Computed values

r2SCAN-L gives D019 Ni3In (remark: other calculations of this phase find no net moment) a magnetic moment per formula unit of 0.66 μB.
PBE gives Co2AlSi2 (P-3m1) a magnetic moment per formula unit of 0.00 μB.
r2SCAN gives Fe5Sn (P2/m, no. 10) (remark: another spin order may be lower) a magnetic moment per formula unit of 12.47 μB.
r2SCAN+U+rVV10 gives CrO3 (P-1) a magnetic moment per formula unit of 0.00 μB.